Calculated properties

Within r2SCAN, F5K2PdRb(110) surface in P4/mbm, No. 127 (top layer half a plane of Rb2F2, then K) is found to have a γ$_{surf}$ of 0.4 J m-2.
Within HSE06, Rb$_2$PtSe$_2$ in Immm is found to have a calculated smallest direct gap of 2.69 eV, a calculated band gap in the presence of spin-orbit coupling of 2.06 eV and a calculated min. direct gap (incl. SOC) of 2.59 eV.
Within r2SCAN, chromium nitride in P6$_3$/mmc is found to have a max. atomic moment of 2.19 μ_B, a saturation magnetisation μ_0M_s of 0.00 T and an E(lowest non-FM order) − E(FM) of -422 meV per magnetic atom. Measurements on CrN (NaCl type) find an ordered moment of 2.4 μB (for Cr, low temperature, neutron diffraction).
a film of In (101) on SnF$_4$ (001) was studied in r2SCAN+rVV10, where its shortest distance across the interface equals 2.37 Å and its interface dipole potential equals -3.07 eV.
Rb3Cd2Cl4F3 in Imm2 was studied in r2SCAN+rVV10, where its 4p orbital population per Rb atom (occupied states) equals 6.0, its band center ε_4p − E$_{VBM}$ of occupied Rb states equals -8.29 eV, its 4d orbital population per Cd atom (occupied states) equals 10, its band center ε_4d − E$_{VBM}$ of occupied Cd states equals -5.89 eV, its 3p orbital population per Cl atom (occupied states) equals 5.7 and its band center ε_3p − E$_{VBM}$ of occupied Cl states equals -1.01 eV.
Fm-3m Ir(100) on Pnma LaScO3(100) was studied in r2SCAN+rVV10 with HSE06 band edges (remark: this method failed a lab check: a barrier's change between two metals on one substrate), where its electron injection barrier equals 2.57 eV and its hole injection barrier equals 3.27 eV.
Within r2SCAN, Ni$_4$Ir$_2$GaSi in P$\bar{4}$m2 is found to have a Fermi-level density of states g(E$_F$) in the presence of SOC of 0.89 per eV per atom.
NbTcSi in P-62m was studied in r2SCAN, where its Bader partial charge averaged over Nb sites equals 1.16 e, its Bader partial charge averaged over Tc sites equals -0.57 e and its Bader partial charge averaged over Si sites equals -0.59 e.
Sc$_2$OBr$_2$ in C2/m was studied in r2SCAN+rVV10, where its electron effective mass along a direction 9° from [001] equals 2.2 m₀, its m$_e$* (9° from a*) equals 3.2 m₀ and its electron effective mass along [010] equals 3.4 m₀.
Within r2SCAN, samarium tantalate in P2/c (remark: 4f levels left out) is found to have an E_above_hull of 0.0 meV/atom, a density of 8.52 g/cm³ and a ΔH$_f$ (incl. SOC) of -3.518 eV/atom. Measurements on SmTaO4 (C2/c) find a density of 8.55 g/cm³ (X-ray diffraction).
C$_{16}$H$_{11}$OCl in P1 was studied in r2SCAN+rVV10, where its shear modulus G equals 4.7 GPa, its modulus of elasticity equals 12.4 GPa, its lateral contraction ratio ν equals 0.33, its density equals 1.49 g/cm³, its bulk modulus B equals 11.6 GPa and its universal elastic anisotropy (A$_U$) equals 2.9.
Within r2SCAN, Li$_3$Nb$_4$O$_{12}$ in P1 is found to have an elastic constant C$_{45}$ of -2.1 GPa, an elastic constant C$_{46}$ of -7.9 GPa and an elastic constant C$_{56}$ of 6.7 GPa.